{"compound": "Sn2GeSiO8", "space_group": "Pm", "method": "DFT (PBEsol)", "unit cell volume (12 atoms) [Å³]": 124.5, "volume per atom [Å³]": 10.37}
{"compound": "tetragonal MgH5B", "space_group": "I-4", "method": "r2SCAN meta-GGA", "cell volume [Å³]": 621.6, "number of formula units Z": 8}